Simulation summary

r²SCAN+rVV10 gives GaPSe4 in P222 a conduction-band density-of-states effective mass of 1.6 m₀, a conduction band effective density of states N_c at 300 K of 5.2e+19 cm^-3, a CB1–CB2 separation of 0.08 eV, a hole effective mass of 1.4 m₀, a density of states effective mass of holes of 1.4 m₀ and an effective density of states in the valence band at 300 K of 4.1e+19 cm^-3.
r2SCAN predicts that monoclinic NaYGe2O6 in C2/c has a conduction-band density-of-states effective mass of 0.45 m₀, a conduction band effective density of states N_c at 300 K of 7.5e+18 cm^-3, a CB1–CB2 separation of 1.76 eV, a hole effective mass of 7.4 m₀, a density of states effective mass of holes of 7.4 m₀ and an effective density of states in the valence band at 300 K of 5e+20 cm^-3.
r²SCAN+U gives trigonal Ba3UZr2O9 in P-3m1 a conduction-band density-of-states effective mass of 0.90 m₀, a conduction band effective density of states N_c at 300 K of 2.1e+19 cm^-3, an energy distance to the next-lowest conduction band with the same spin orientation of 0.00 eV, an energy separation to the opposite-spin conduction band minimum of 0.11 eV, a hole effective mass of 4.5 m₀ and a density of states effective mass of holes of 3.1 m₀.
r²SCAN+U gives double perovskite La2FeCrO6 in P2_1/c a conduction-band density-of-states effective mass of 7.5 m₀, a conduction band effective density of states N_c at 300 K of 5.1e+20 cm^-3, an energy distance to the next-lowest conduction band with the same spin orientation of 0.00 eV, an energy separation to the opposite-spin conduction band minimum of 1.66 eV, a hole effective mass of 4.9 m₀ and a density of states effective mass of holes of 6.2 m₀.
r²SCAN+rVV10 predicts that LaHIBr in R3m has a conduction-band density-of-states effective mass of 2.7 m₀, a conduction band effective density of states N_c at 300 K of 1.1e+20 cm^-3, a CB1–CB2 separation of 0.23 eV, a hole effective mass of 1.5 m₀, a density of states effective mass of holes of 4.6 m₀ and an effective density of states in the valence band at 300 K of 2.5e+20 cm^-3.
r2SCAN predicts that orthorhombic Sm2PuN4 in Pbam has a conduction-band density-of-states effective mass of 5.6 m₀, a conduction band effective density of states N_c at 300 K of 3.3e+20 cm^-3, an energy distance to the next-lowest conduction band with the same spin orientation of 0.00 eV, a hole effective mass of 6.6 m₀, a density of states effective mass of holes of 13 m₀ and an effective density of states in the valence band at 300 K of 1.1e+21 cm^-3.
r2SCAN gives triclinic Ca2(Se2O5)(SeO3) in P-1 a conduction-band density-of-states effective mass of 4.6 m₀, a conduction band effective density of states N_c at 300 K of 2.5e+20 cm^-3, a CB1–CB2 separation of 0.50 eV, a hole effective mass of 7.0 m₀, a density of states effective mass of holes of 9.5 m₀ and an effective density of states in the valence band at 300 K of 7.4e+20 cm^-3.
r²SCAN+U gives rhombohedral NiTi3V2(PO4)6 in R3 a conduction-band density-of-states effective mass of 5.0 m₀, a conduction band effective density of states N_c at 300 K of 2.8e+20 cm^-3, an energy distance to the next-lowest conduction band with the same spin orientation of 0.11 eV, an energy separation to the opposite-spin conduction band minimum of 0.13 eV, a density of states effective mass of holes of 22 m₀ and an effective density of states in the valence band at 300 K of 2.6e+21 cm^-3.
r²SCAN+rVV10 predicts that orthorhombic NpH2Br6 in Pnnm has a conduction-band density-of-states effective mass of 24 m₀, a conduction band effective density of states N_c at 300 K of 3e+21 cm^-3, an energy distance to the next-lowest conduction band with the same spin orientation of 0.00 eV, a hole effective mass of 9.9 m₀, a density of states effective mass of holes of 9.0 m₀ and an effective density of states in the valence band at 300 K of 6.7e+20 cm^-3.
r²SCAN+rVV10 predicts that monoclinic C14H10N4S2 in P2_1/c has a conduction-band density-of-states effective mass of 9.9 m₀, a conduction band effective density of states N_c at 300 K of 7.8e+20 cm^-3, a CB1–CB2 separation of 0.00 eV, a hole effective mass of 9.5 m₀, a density of states effective mass of holes of 7.5 m₀ and an effective density of states in the valence band at 300 K of 5.2e+20 cm^-3.
r²SCAN+U predicts that HoCoO3 in Pnma has a conduction-band density-of-states effective mass of 3.1 m₀, a conduction band effective density of states N_c at 300 K of 1.4e+20 cm^-3, a CB1–CB2 separation of 0.00 eV, a hole effective mass of 6.1 m₀, a density of states effective mass of holes of 21 m₀ and an effective density of states in the valence band at 300 K of 2.5e+21 cm^-3.
r²SCAN+rVV10 predicts that C11H20N2O3 in P1 has a conduction-band density-of-states effective mass of 8.2 m₀, a conduction band effective density of states N_c at 300 K of 5.9e+20 cm^-3, a CB1–CB2 separation of 0.29 eV, a hole effective mass of 6.0 m₀, a density of states effective mass of holes of 13 m₀ and an effective density of states in the valence band at 300 K of 1.2e+21 cm^-3.